Na3InU3Se8 [R-3m]
functional: r²SCAN+rVV10
sizes of spin moments (with spin-orbit coupling, U): 2.27 μB
net spin moment (with spin-orbit coupling): 7.54 μB per formula unit

hexagonal Fe4LuB [P6/mmm]
functional: r²SCAN
field gradient Vzz (B): -0.72 ×10²¹ V/m²
field gradient's asymmetry (B): 0.00
quadrupole coupling size (B): 0.711 MHz
highest NQR line (B): 0.356 MHz

VPd4Pt3 [Pmmn]
functional: r²SCAN
net moment: 0.00 μB/atom

D022 niobium trialuminide, ε_biax = -2.4% in the (110) plane, all other strains zero
functional: r²SCAN
remark: without LO-TO splitting
top optical phonon: 410 cm-1